DFT results

Within BEEF-vdW, Cu₃Mo [Pmmn] is found to have a unit cell volume (Z = 2) of 105.8 Å³ and a volume per atom of 13.22 Å³.

Within PET-OMat-S (machine-learned potential), Sn₄PdRhBa₂ [Amm2] is found to have a volume of the unit cell (16 atoms) of 446.2 Å³.